{"compound": "WNi4–AlGaAs2(110) interface", "method": "r2SCAN meta-GGA", "interfacial energy [J/m2]": 0.98}
{"compound": "Ca5Si3–Si(001) interface, with interfacial Al", "method": "r2SCAN meta-GGA", "interfacial energy [J/m2]": 0.40}